First-principles data

Task: estimate the MS-B86bl result for A15 Cr<sub>3</sub>Pt.
Answer: unit-cell volume (8 atoms) 98.37 Å³

Q: What does r²SCAN give for C54 TiGe<sub>2</sub>?
A: The unit-cell volume is 380.0 Å³, the number of atoms in the cell is 24 and the volume per atom is 15.83 Å³.

Task: estimate the HSE result for monoclinic Y<sub>2</sub>Ag<sub>2</sub>SeS<sub>3</sub> (space group Cm).
Answer: unit-cell volume 389.9 Å³ and number of formula units Z 2

Q: What does r2SCAN+rVV10 give for monoclinic NbTeF<sub>2</sub> (space group C2/m)?
A: The unit-cell volume (48 atoms) is 1029 Å³ and the volume per atom is 21.43 Å³.

Task: estimate the r²SCAN result for hexagonal Ba<sub>8</sub>PdP (space group P-6m2).
Answer: unit-cell volume 1121 Å³, number of atoms in the cell 20 and volume per atom 56.05 Å³

Task: estimate the GGA-PBEsol result for orthorhombic SrHfMo<sub>2</sub>P<sub>6</sub> (space group Pma2).
Answer: unit-cell volume (Z = 2) 345.5 Å³ and volume per atom 17.28 Å³

Q: What does r²SCAN give for monoclinic Pb<sub>3</sub>Sn<sub>2</sub>HgS<sub>6</sub> (space group C2/m)?
A: The unit-cell volume (Z = 2) is 610.8 Å³.

Q: What does r²SCAN give for monoclinic AsNO (space group Cc)?
A: The unit-cell volume is 179.6 Å³ and the number of atoms in the cell is 12.

Q: What does r2SCAN+rVV10 give for tetragonal CaZnF<sub>4</sub> (space group I4<sub>1</sub>/a)?
A: The unit-cell volume (24 atoms) is 298.8 Å³.

Task: estimate the HSE12s result for ScPdAg (space group Cmcm).
Answer: unit-cell volume (12 atoms) 213.0 Å³

Task: estimate the DFT-LDA result for tetragonal MgNa<sub>2</sub>SiSe<sub>4</sub> (space group I-42m).
Answer: unit-cell volume 420.4 Å³ and number of formula units Z 2

Q: What does r2SCAN+rVV10 give for monoclinic Ga<sub>2</sub>TaSe<sub>5</sub> (space group C2)?
A: The unit-cell volume is 1555 Å³, the number of atoms in the cell is 64 and the volume per atom is 24.30 Å³.

Q: What does HSE give for rhombohedral La<sub>2</sub>CoNiSe<sub>6</sub> (space group R-3)?
A: The unit-cell volume (hexagonal axes) is 640.4 Å³ and the number of formula units Z is 3.

Q: What does r2SCAN+rVV10 give for Co(SCN)2 (space group C2/m)?
A: The unit-cell volume is 209.6 Å³ and the number of atoms in the cell is 14.

Q: What does r²SCAN give for triclinic Cd<sub>2</sub>SnPbGe<sub>2</sub>P<sub>2</sub>As<sub>2</sub> (space group P1)?
A: The unit-cell volume (10 atoms) is 245.3 Å³.

Task: estimate the PET-OMat-S (machine-learned potential) result for cubic CoGe<sub>2</sub> (space group Fm-3m).
Answer: unit-cell volume (12 atoms) 180.7 Å³

Q: What does r²SCAN give for orthorhombic Th<sub>3</sub>Si<sub>2</sub>Se (space group Immm)?
A: The unit-cell volume is 328.8 Å³ and the number of formula units Z is 2.

Q: What does r²SCAN give for Zr2Ti3N6 (space group C2/m)?
A: The unit-cell volume (22 atoms) is 245.5 Å³.

Q: What does r²SCAN give for monoclinic Al<sub>5</sub>NAs<sub>3</sub>Sb (space group Cm)?
A: The unit-cell volume (20 atoms) is 416.1 Å³.

Q: What does r²SCAN give for Mn5Fe (space group Amm2)?
A: The unit-cell volume is 123.8 Å³ and the number of formula units Z is 2.

Q: What does r²SCAN give for NbCoB2 (space group Pnma)?
A: The unit-cell volume is 151.7 Å³ and the number of atoms in the cell is 16.

Q: What does GGA-PBEsol give for monoclinic K<sub>3</sub>PSe<sub>3</sub>S (space group Cm)?
A: The unit-cell volume (Z = 2) is 479.2 Å³ and the volume per atom is 29.95 Å³.

Q: What does HSE give for tetragonal LiCu<sub>3</sub>H<sub>4</sub> (space group I-42m)?
A: The unit-cell volume (16 atoms) is 132.0 Å³ and the volume per atom is 8.250 Å³.

Q: What does SCAN give for rhombohedral Be<sub>2</sub>NH (space group R-3m)?
A: The unit-cell volume (hexagonal axes) is 83.40 Å³ and the number of formula units Z is 3.